tetragonal Au8Cu4Ca (space group I4/mmm)
functional: r²SCAN
first-neighbor distance r(Cu–Au): 2.64 Å
first-neighbor distance r(Ca–Au): 3.05 Å

orthorhombic K2Fe2O9As2 (space group Pnma)
functional: r²SCAN+U
first-neighbor distance r(As–O): 1.64 Å
first-neighbor distance r(Fe–O): 1.92 Å
first-neighbor distance r(K–O): 2.53 Å

orthorhombic Ga7Co5Y (space group Imm2)
functional: r²SCAN
nearest-neighbour Co–Co distance: 2.41 Å
first-neighbor distance r(Co–Ga): 2.44 Å
nearest-neighbour Ga–Ga distance: 2.62 Å
first-neighbor distance r(Y–Ga): 2.87 Å

monoclinic Sn4SbTe2S (space group P2/m)
functional: r²SCAN+rVV10
first-neighbor distance r(Sn–S): 2.95 Å
first-neighbor distance r(Sn–Sb): 3.01 Å
first-neighbor distance r(Sn–Te): 3.11 Å

Fe3Ni4Ir (space group C2/m)
functional: r²SCAN
first-neighbor distance r(Fe–Ni): 2.49 Å
nearest-neighbour Fe–Fe distance: 2.52 Å
first-neighbor distance r(Ni–Ir): 2.54 Å

cubic Sn12Co4Ca (space group Im-3)
functional: r²SCAN
first-neighbor distance r(Co–Sn): 2.53 Å
first-neighbor distance r(Ca–Sn): 3.42 Å

rhombohedral PuLa6O12 (space group R-3)
functional: r²SCAN
first-neighbor distance r(Pu–O): 2.08 Å
first-neighbor distance r(La–O): 2.35 Å

monoclinic Ga2Mg3La2 (space group C2/m)
functional: r²SCAN
first-neighbor distance r(Mg–Ga): 2.76 Å
first-neighbor distance r(La–Ga): 3.20 Å

monoclinic NpSc2Li3S6 (space group C2/m)
functional: r²SCAN
first-neighbor distance r(Li–S): 2.57 Å
first-neighbor distance r(Sc–S): 2.60 Å
first-neighbor distance r(Np–S): 2.76 Å

orthorhombic MnF5 (space group Pnma)
functional: r²SCAN+rVV10
first-neighbor distance r(Mn–F): 1.69 Å

monoclinic MgMnTiP3O12 (space group Cc)
functional: r²SCAN+U
first-neighbor distance r(P–O): 1.49 Å
first-neighbor distance r(Mn–O): 1.86 Å
first-neighbor distance r(Ti–O): 1.86 Å
first-neighbor distance r(Mg–O): 2.05 Å

VGe2 (space group I4/mmm)
functional: r²SCAN
nearest-neighbour Ge–Ge distance: 2.63 Å
first-neighbor distance r(V–Ge): 2.65 Å

triclinic BaV3B4O12 (space group P1)
functional: r²SCAN+U
first-neighbor distance r(B–O): 1.33 Å
first-neighbor distance r(V–O): 1.82 Å
first-neighbor distance r(Ba–O): 2.57 Å

Ti6RuBi2 (space group P-62m)
functional: r²SCAN
first-neighbor distance r(Ti–Ru): 2.51 Å
first-neighbor distance r(Ti–Bi): 2.90 Å

Y4P3 (space group R-3m)
functional: r²SCAN+rVV10
first-neighbor distance r(Y–P): 2.73 Å

trigonal Bi2K2CsBr9 (space group P321)
functional: r²SCAN+rVV10
first-neighbor distance r(Bi–Br): 2.74 Å
first-neighbor distance r(K–Br): 3.63 Å
first-neighbor distance r(Cs–Br): 3.74 Å

Th4PSe2S (space group P2/m)
functional: r²SCAN+rVV10
first-neighbor distance r(Th–P): 2.85 Å
first-neighbor distance r(Th–S): 2.85 Å
first-neighbor distance r(Th–Se): 3.00 Å

monoclinic VU2Tl3S6 (space group C2/m)
functional: r²SCAN
first-neighbor distance r(V–S): 2.60 Å
first-neighbor distance r(U–S): 2.74 Å
first-neighbor distance r(Tl–S): 3.21 Å

monoclinic GaLa4Te3 (space group P2/c)
functional: r²SCAN+rVV10
first-neighbor distance r(La–Ga): 3.05 Å
first-neighbor distance r(La–Te): 3.21 Å

Sr2PdScO6 (space group P21/c)
functional: r²SCAN
first-neighbor distance r(Pd–O): 1.96 Å
first-neighbor distance r(Sc–O): 2.06 Å
first-neighbor distance r(Sr–O): 2.56 Å

Cu3MgCr8Se16 (space group R3m)
functional: r²SCAN
first-neighbor distance r(Cu–Se): 2.37 Å
first-neighbor distance r(Mg–Se): 2.50 Å
first-neighbor distance r(Cr–Se): 2.51 Å

orthorhombic GaCu2AcS4 (space group I222)
functional: r²SCAN
first-neighbor distance r(Cu–S): 2.21 Å
first-neighbor distance r(Ga–S): 2.28 Å
first-neighbor distance r(Ac–S): 3.13 Å

tetragonal Al7PtSr2 (space group P-4m2)
functional: r²SCAN
nearest-neighbour Al–Al distance: 2.58 Å
first-neighbor distance r(Pt–Al): 2.58 Å
first-neighbor distance r(Sr–Al): 3.33 Å

orthorhombic UNiRbSe3 (space group Cmcm)
functional: r²SCAN+rVV10
first-neighbor distance r(Ni–Se): 2.40 Å
first-neighbor distance r(U–Se): 2.79 Å
first-neighbor distance r(Rb–Se): 3.41 Å

AgGaGe2Se6 (space group Cc)
functional: r²SCAN+rVV10
first-neighbor distance r(Ge–Se): 2.34 Å
first-neighbor distance r(Ga–Se): 2.40 Å
first-neighbor distance r(Ag–Se): 2.68 Å

tetragonal Co8Fe (space group I4/mmm)
functional: r²SCAN
nearest-neighbour Co–Co distance: 2.44 Å
first-neighbor distance r(Fe–Co): 2.51 Å

CaYCuTe3 (space group Cmcm)
functional: r²SCAN+rVV10
first-neighbor distance r(Cu–Te): 2.62 Å
first-neighbor distance r(Y–Te): 3.05 Å
first-neighbor distance r(Ca–Te): 3.22 Å

tetragonal RhNiSrSb2 (space group P4/nmm)
functional: r²SCAN
first-neighbor distance r(Ni–Sb): 2.55 Å
first-neighbor distance r(Rh–Sb): 2.66 Å
first-neighbor distance r(Sr–Sb): 3.41 Å

tetragonal Cu3Pt12Pd (space group P4/mmm)
functional: r²SCAN
first-neighbor distance r(Pt–Cu): 2.72 Å
nearest-neighbour Pt–Pt distance: 2.72 Å
first-neighbor distance r(Pd–Pt): 2.74 Å

xenotime ErPO4
functional: r²SCAN
first-neighbor distance r(P–O): 1.54 Å
first-neighbor distance r(Er–O): 2.28 Å

orthorhombic RhPtSr2N2 (space group Pmmm)
functional: r²SCAN
first-neighbor distance r(Rh–N): 1.89 Å
first-neighbor distance r(Pt–N): 1.90 Å
first-neighbor distance r(Sr–N): 2.69 Å

Y8Cu7MgO20 (space group P1)
functional: r²SCAN
first-neighbor distance r(Cu–O): 1.92 Å
first-neighbor distance r(Mg–O): 1.98 Å
first-neighbor distance r(Y–O): 2.20 Å